First-principles data

Q: What does r2SCAN+D3(BJ)-ATM give for CaGa<sub>2</sub>S<sub>2</sub>Te<sub>2</sub> (#5)?
A: The volume of the unit cell (Z = 2) is 399.7 Å³.

Q: What does r2SCAN+rVV10 give for HgCdSn<sub>2</sub>Se<sub>4</sub> (#12)?
A: The cell volume (16 atoms) is 398.2 Å³ and the volume per atom is 24.88 Å³.

Q: What does PBEsol give for Mg4Cd6Se3STe6 (C2)?
A: The unit cell volume is 1239 Å³ and the number of formula units Z is 2.

Q: What does PBE give for Cu (Fm-3m)?
A: The unit cell volume (4 atoms) is 48.78 Å³.

Task: estimate the HSE06+D3(BJ) result for CeNI (#129).
Answer: unit cell volume 136.6 Å³ and number of formula units Z 2

Q: What does r2SCAN+D3(BJ) give for Zn<sub>6</sub>SeS<sub>5</sub> (#157)?
A: The unit-cell volume is 237.3 Å³ and the number of formula units Z is 1.

Q: What does r2SCAN give for PtZnGe (#62)?
A: The unit-cell volume (12 atoms) is 190.4 Å³.

Task: estimate the PBE result for CaO.
Answer: cell volume V (Z = 4) 113.1 Å³ and volume per atom 14.13 Å³

Task: estimate the PBEsol result for Mo3CP2 (R32).
Answer: unit-cell volume (hexagonal axes) 231.0 Å³ and number of formula units Z 3

Q: What does SevenNet-l3i5 (machine-learned potential) give for Sr<sub>2</sub>NbZrO<sub>6</sub> (#123)?
A: The cell volume (10 atoms) is 142.2 Å³.

Task: estimate the PBEsol+D3(BJ)-ATM result for GaAl4PAs4 (R3m).
Answer: unit cell volume (hexagonal axes) 653.4 Å³, number of formula units Z 3 and volume per atom 21.78 Å³

Task: estimate the PBE result for alpha-Ti (#194).
Answer: unit cell volume 34.83 Å³ and number of atoms in the cell 2

Task: estimate the r2SCAN result for ThMn3NiP12 (R-3).
Answer: volume of the conventional unit cell (hexagonal axes, 51 atoms) 731.9 Å³

Q: What does r2SCAN give for perovskite CdSnO<sub>3</sub>?
A: The conventional cell volume (Z = 4) is 242.4 Å³.

Task: estimate the rMS-RPBEl result for ordered PbSe<sub>0.5</sub>Te<sub>0.5</sub> (#25).
Answer: cell volume 131.8 Å³ and number of atoms in the cell 4

Q: What does r2SCAN give for PbAlB<sub>2</sub>O<sub>5</sub>F (#31)?
A: The unit cell volume is 229.6 Å³, the number of formula units Z is 2 and the volume per atom is 11.48 Å³.